Simulation summary

- Ca3Cd2O4(OH)F (R-3m, #166): HSE06+D3 mean atomic volume 12.5 Å³/atom